We ran r2SCAN on Ni3Pd7 (C2/m) and found that its ferromagnetic stabilization energy relative to the lowest competing magnetic order is 41.4 meV per magnetic atom.

When Mn₂Na₃P₃ (P2₁) is calculated with r2SCAN, the ferromagnetic stabilization energy relative to the lowest competing magnetic order is -545 meV per magnetic atom.